DFT results

orthorhombic Cs1 Fe1 O2 (P2_12_12_1, orthorhombic), transition: Néel; r2SCAN fit to orders, Monte Carlo; Néel temperature from energy mapping 1187 K